Computed values

| Compound | Symmetry | Method | Result |
|---|---|---|---|
| LiLa3GeS7 | P63 | r²SCAN | electron density of states mass 1.6 m_e; effective density of conduction states at 300 K 5.2e+19 per cm³; distance to the next conduction band 0.25 eV; hole mass 0.83 m_e; hole density of states mass 1.0 m_e; effective density of valence states at 300 K 2.6e+19 per cm³ |
| protactinium(IV) bromide | No. 141 | r²SCAN+rVV10 | electron density of states mass 12 m_e; effective density of conduction states at 300 K 1e+21 per cm³; distance to the next conduction band of its spin 0.05 eV; hole density of states mass 25 m_e; effective density of valence states at 300 K 3.2e+21 per cm³; distance to the next valence band of its spin 1.42 eV |
| disodium acetylide | No. 71 | r²SCAN | electron density of states mass 1.4 m_e; effective density of conduction states at 300 K 3.9e+19 per cm³; distance to the next conduction band 1.49 eV; hole mass 2.8 m_e; hole density of states mass 8.7 m_e; effective density of valence states at 300 K 6.4e+20 per cm³ |
| RbTe4Y | No. 125 | r²SCAN+rVV10 | electron density of states mass 2.6 m_e; effective density of conduction states at 300 K 1.1e+20 per cm³; distance to the next conduction band 0.18 eV; hole mass 0.39 m_e; hole density of states mass 0.88 m_e; effective density of valence states at 300 K 2.1e+19 per cm³ |
| C19H14O2S3 | No. 2 | r²SCAN+rVV10 | electron density of states mass 8.3 m_e; effective density of conduction states at 300 K 6e+20 per cm³; distance to the next conduction band 0.00 eV; hole mass 11 m_e; hole density of states mass 9.1 m_e; effective density of valence states at 300 K 6.9e+20 per cm³ |
| Cs3RhF7 | P4/mbm | r²SCAN | electron density of states mass 9.5 m_e; effective density of conduction states at 300 K 7.4e+20 per cm³; distance to the next conduction band of its spin 0.00 eV; distance to the conduction bottom of the other spin 2.42 eV; hole density of states mass 17 m_e; effective density of valence states at 300 K 1.7e+21 per cm³ |
| CF2Ho2 | No. 164 | r²SCAN | electron density of states mass 1.3 m_e; effective density of conduction states at 300 K 3.9e+19 per cm³; distance to the next conduction band 3.10 eV; hole mass 2.3 m_e; hole density of states mass 8.0 m_e; effective density of valence states at 300 K 5.6e+20 per cm³ |
| Br5K2Mn | No. 107 | r²SCAN+U+rVV10 | electron density of states mass 2.4 m_e; effective density of conduction states at 300 K 9.1e+19 per cm³; distance to the next conduction band of its spin 3.99 eV; distance to the conduction bottom of the other spin 2.72 eV; hole mass 1.2 m_e; hole density of states mass 2.8 m_e |